DFT results

| crystal | symmetry | theory | vibrational entropy (50 K) [J/(mol K)] | vibrational entropy (100 K) [J/(mol K)] | vibrational entropy (200 K) [J/(mol K)] | vibrational entropy (298 K) [J/(mol K)] | vibrational entropy (600 K) [J/(mol K)] | vibrational entropy (1000 K) [J/(mol K)] |
|---|---|---|---|---|---|---|---|---|
| monoclinic Ba₂LaMoO₆ | P2₁/c | r2SCAN+U | 32 | 94 | 200 | 280 | 439 | 563 |